DFT results

- anatase HfO2 (I41/amd): MACE-MPA-0 (machine-learned potential) unit-cell volume 171.0 Å³, number of atoms in the cell 12